formula & symmetry & case & functional & remark & result \\
\hline
RbCrI3 & C2/c & (110) surface, ending in RbI over Rb, from the bulk band edges & r2SCAN+U+rVV10 & - & surface ionization potential 4.6 eV \\
InSbS3 & Pnma & - & r2SCAN+rVV10 shifted to the HSE06 gap & - & calculated absorption onset relative to the band gap 0.16 eV; direct absorption onset at α = 10 μm⁻¹ 2.95 eV; direct-transition absorption coefficient α(589 nm) 0.00 per μm; ideal PCE at 0.5 μm absorber thickness (direct transitions only) 14.9 % \\
Mg3Rh2 & I4/mmm & - & r2SCAN meta-GGA & - & elastic shear modulus 48.5 GPa; elastic modulus (E) 123 GPa; Poisson's ratio 0.27; D_calc 5.81 g/cm3; bulk modulus of elasticity 81.4 GPa; universal anisotropy index (5G_V/G_R + K_V/K_R − 6) 1.5 \\
Y2Cu12Al5 & R-3m & - & r2SCAN meta-GGA & - & interband imaginary permittivity ε″ at 0.5 eV 137; interband imaginary permittivity ε″ at 0.75 eV 81; interband imaginary permittivity ε″ at 1 eV 50; interband imaginary permittivity ε″ at 1.25 eV 32; interband imaginary permittivity ε″ at 1.5 eV 18; interband imaginary permittivity ε″ at 2 eV 12 \\
Ti3SnO8 & P2 & - & HSE06 hybrid DFT & - & volume per atom 11 Å³ per atom \\
CuNi2S4 & Cmmm & - & r2SCAN meta-GGA & - & net magnetization 0.0 Bohr magnetons per atom \\
Ca2Mg3Ga4 & Cmce & - & r2SCAN meta-GGA & - & interband imaginary permittivity ε″ at 0.5 eV 83; interband imaginary permittivity ε″ at 0.75 eV 62; interband imaginary permittivity ε″ at 1 eV 55; interband imaginary permittivity ε″ at 1.25 eV 41; interband imaginary permittivity ε″ at 1.5 eV 34; interband imaginary permittivity ε″ at 2 eV 22 \\
Tb2O3 & C2/m & - & r2SCAN meta-GGA & - & hole effective mass along [010] 2.5 m_0; hole mass 2° off [101] 3.3 m_0; hole mass 22° off the c-axis 7.3 m_0 \\
amorphous aluminum silicon titanium barium oxide (Al0.47Si0.35Ti0.11Ba0.07O1.695) & - & - & r2SCAN+rVV10 & a learned potential made the glass & average Born effective charge of Al 2.78 e; average Born effective charge of Ba 2.66 e; average Born effective charge of O -1.80 e; average Born effective charge of Si 3.23 e; average Born effective charge of Ti 3.92 e \\
CaPdZn & Pnma & - & r2SCAN meta-GGA & - & formation energy from the elements -0.6 eV/atom \\
GaAl2BAs4 & Amm2 & - & GFN1-xTB (tight binding) & - & G_VRH 32.74 GPa; Young's modulus (Voigt–Reuss–Hill average) 85.87 GPa; Voigt-Reuss-Hill Poisson ratio ν_VRH 0.311; theoretical Vickers hardness (H_v, empirical model) 4.943 GPa; isotropic aggregate V_P 5.149 km s⁻¹; polycrystalline transverse sound velocity 2.694 km s⁻¹ \\
Ti2Ta3Nb2 & C2/m & - & r2SCAN meta-GGA & - & n(Ti 3d) per atom summed over filled states 2.8; E_F-referenced center of mass of the occupied Ti 3d partial DOS -1.29 eV; n(Ta 5d) per atom summed over filled states 4.1; E_F-referenced center of mass of the occupied Ta 5d partial DOS -1.63 eV; n(Nb 4d) per atom summed over filled states 4.4; E_F-referenced center of mass of the occupied Nb 4d partial DOS -1.65 eV \\
LiAgMnCl6 & P-31c & - & r2SCAN+U & - & conduction-band density-of-states effective mass 4.1 m_0; conduction band effective density of states N_c at 300 K 2.1e+20 cm⁻³; energy distance to the next-lowest conduction band with the same spin orientation 0.00 eV; spin splitting between the conduction band edges 2.30 eV; hole effective mass 1.0 m_0; effective hole mass for density of states calculations 2.2 m_0 \\
Ga5P3Se3 & Pmm2 & - & r2SCAN meta-GGA & - & mean onsite force constant of the gallium atoms 164 N/m; mean onsite force constant of the phosphorus atoms 203 N/m; mean onsite force constant of the selenium atoms 132 N/m \\
CaMn(HAsO4)2·2H2O & P-1 & - & HSE06 hybrid DFT & - & calculated band gap E_g 4.2 eV \\
rhombohedral Bi2Se3(0001) grown on cubic Si(111) & - & - & r2SCAN+rVV10 & - & shortest interfacial contact distance 2.31 Å \\